{"compound": "K2H7P3O9", "space_group": "P-1", "method": "r²SCAN", "bulk modulus [GPa]": 19}
{"compound": "BeZn4S5", "space_group": "R3m", "method": "PET-MAD-S 1.6 (machine-learned potential)", "volume [Å³ per atom]": 18.6}
{"compound": "amorphous 68.4SnO2–17.1In2O3–14.5Ga2O3 (mol%)", "method": "r2SCAN+rVV10", "remark": "a learned potential made the glass", "mean Born charge (Ga) [e]": 3.05, "mean Born charge (In) [e]": 3.34, "mean Born charge (O) [e]": -2.08, "mean Born charge (Sn) [e]": 4.06}
{"compound": "Fm-3m Li2O(111) on Cmc21 SrBi2Ta2O9(110)", "method": "r2SCAN+rVV10", "work of separation [J/m²]": 0.75, "shortest distance across [Å]": 1.80, "interface dipole [eV]": -1.44}
{"compound": "Hf2IrPt5", "space_group": "Pbam", "method": "r²SCAN", "interband ε2 (3 eV)": 30, "interband ε2 (5 eV)": 12}
{"compound": "Cu3Cr8SnS16", "space_group": "R3m", "method": "r²SCAN", "sizes of spin moments (with spin-orbit coupling, Cu) [μB]": 0.12, "sizes of spin moments (with spin-orbit coupling, Cr) [μB]": 2.73, "net spin moment (with spin-orbit coupling) [μB per formula unit]": 22.94}
{"compound": "Ac2MgZrO6", "space_group": "P21/c", "method": "HSE", "calculated least direct gap [eV]": 6.15, "calculated band gap with spin-orbit coupling [eV]": 6.08, "calculated least direct gap with spin-orbit coupling [eV]": 6.10}
{"compound": "monoclinic HfO2", "system": "N_O-Y_Hf", "method": "PBE0", "transition level above valence band (+4/+3) [eV]": 1.08}
{"compound": "HfV3In2C2", "space_group": "P3m1", "method": "r²SCAN", "states at Fermi level with spin-orbit coupling [per eV per atom]": 0.53}
{"compound": "MgZn3Se4", "space_group": "I-42m", "system": "calculated at 300 K", "method": "r²SCAN", "median free path (heat carriers) [nm]": 160, "median speed (heat carriers) [km/s]": 2.2, "median lifetime (heat carriers) [ps]": 59}
{"compound": "C18H48Si4Sn", "space_group": "R3", "method": "r2SCAN+rVV10", "volume [Å³ per atom]": 9.2}
{"compound": "MgMnGa4Se8", "space_group": "P-4", "method": "r2SCAN+rVV10", "net magnetic moment [μB per atom]": 0.00}
{"compound": "LaCu4AsP2", "space_group": "P4/nmm", "method": "r²SCAN", "formation energy [eV per atom]": -0.52}
{"compound": "MgV2O5", "space_group": "Cmcm", "method": "GW (G₀W₀@r2SCAN)", "calculated least direct gap [eV]": 3.53, "calculated band gap with spin-orbit coupling [eV]": 3.51, "quasiparticle weight at valence top": 0.71, "quasiparticle weight at conduction bottom": 0.72}
{"compound": "Ca6Sn2Ge", "space_group": "P-62m", "system": "calculated at 600 K", "method": "r²SCAN", "lattice thermal conductivity [W/(m K)]": 0.75, "isotopically pure lattice thermal conductivity [W/(m K)]": 0.75, "lattice thermal conductivity in 100 nm grains [W/(m K)]": 0.66, "lattice thermal diffusivity [mm²/s]": 0.56, "isochoric heat capacity [MJ/(m³ K)]": 1.33, "heat capacity weighted anharmonic linewidth percent of frequency": 5.6}
{"compound": "perovskite LaInO3", "method": "a photodiode's simulation (drift-diffusion, with HSE06's gap and AMSET on r2SCAN's bands)", "photodiode bandwidth [GHz]": 3.34, "bandwidth-efficiency product [GHz]": 3.34, "saturation current density [A/cm²]": 478.5, "quantum efficiency at 193 nm [%]": 100}
{"compound": "K3Ag3As2", "space_group": "R-3m", "method": "HSE06 + SOC", "undoped Seebeck coefficient (a, 900 K) [μV/K]": -702, "undoped Seebeck coefficient (c, 900 K) [μV/K]": 225}
{"compound": "Ba5AgAu4", "space_group": "P4/mmm", "method": "r²SCAN", "electrons per atom (filled shells, Ba 5p)": 6.0, "band centre from the Fermi level (filled shells, Ba 5p) [eV]": -14.35, "electrons per atom (filled shells, Ag 4d)": 9.9, "band centre from the Fermi level (filled shells, Ag 4d) [eV]": -4.96, "electrons per atom (filled shells, Au 5d)": 9.8, "band centre from the Fermi level (filled shells, Au 5d) [eV]": -4.57}
{"compound": "Ti2GeO6", "space_group": "Ibam", "system": "electrons", "method": "HSE06 + SOC", "Seebeck coefficient at 600 K (doping 1e+18 per cm³) [μV/K]": -746, "Seebeck coefficient at 600 K (doping 1e+19 per cm³) [μV/K]": -548, "Seebeck coefficient at 600 K (doping 1e+20 per cm³) [μV/K]": -353, "Seebeck coefficient at 600 K (doping 1e+21 per cm³) [μV/K]": -181}
{"compound": "NdB6", "space_group": "Pm-3m", "method": "SCAN", "remark": "4f levels left out", "calculated band gap [eV]": 0.00}
{"compound": "Be4Si3CN8", "space_group": "C2", "system": "-3.6% uniaxial strain along [001]", "method": "B3LYP", "calculated smallest direct gap [eV]": 5.565}
{"compound": "Pt2Ge", "space_group": "P63/mmc", "system": "on the lattice of Ni2Ge", "method": "HSE", "lowest optical phonon at the zone centre (negative if imaginary) [cm⁻¹]": 87.40}
{"compound": "Ca10(PO4)6Se", "space_group": "P-3", "method": "r²SCAN", "strongest infrared line [cm-1]": 1012, "strongest infrared line's intensity [km/mol]": 7364, "total infrared intensity [km/mol]": 26091, "highest polar longitudinal frequency [cm-1]": 1140}
{"compound": "BaPd(NO2)4·H2O", "space_group": "P21/c", "method": "HSE", "calculated band gap [eV]": 3.86}
{"compound": "Li5CoH8", "space_group": "Cmmm", "method": "r2SCAN shifted to the HSE06 gap", "onset of direct absorption at 1 per μm [eV]": 4.57, "calculated onset above band gap [eV]": 0.99, "onset of direct absorption at 10 per μm [eV]": 5.35, "direct absorption at 589 nm [per μm]": 0.00, "efficiency of an ideal solar cell 0.5 μm thick by direct absorption [%]": 0.0}
{"compound": "Cd2TeSe", "space_group": "P-4m2", "method": "GW (G₀W₀@r2SCAN)", "calculated band gap [eV]": 1.59}
{"compound": "Ni6O7", "space_group": "P-1", "method": "r2SCAN+U", "bulk modulus [GPa]": 177}
{"compound": "AgCu2SbSe4", "space_group": "I-42m", "method": "r²SCAN", "plasma frequency [eV]": 0.43, "rms Fermi velocity [×10⁵ m/s]": 2.08, "resistivity times mean free path [×10⁻¹⁶ Ω m²]": 580, "lowest plasma frequency [eV]": 0.41, "highest plasma frequency [eV]": 0.45, "resistivity times mean free path along best axis [×10⁻¹⁶ Ω m²]": 555}
{"compound": "RbBeMnS3", "space_group": "Cmcm", "method": "r²SCAN", "hole mass (along c) [m_e]": 0.63, "hole mass (along a) [m_e]": 1.5}
{"compound": "FePd6Cu2", "space_group": "Fmmm", "method": "r²SCAN", "bulk modulus [GPa]": 178}
{"compound": "Tb2Ni2Sn", "space_group": "Immm", "method": "r²SCAN", "plasma frequency [eV]": 3.52, "rms Fermi velocity [×10⁵ m/s]": 3.86, "resistivity times mean free path [×10⁻¹⁶ Ω m²]": 16.6, "lowest plasma frequency [eV]": 2.93, "highest plasma frequency [eV]": 3.85, "resistivity times mean free path along best axis [×10⁻¹⁶ Ω m²]": 14.7}
{"compound": "CaAl2Si2-type BaMg2As2", "space_group": "P-3m1", "method": "HSE", "calculated band gap [eV]": 1.69}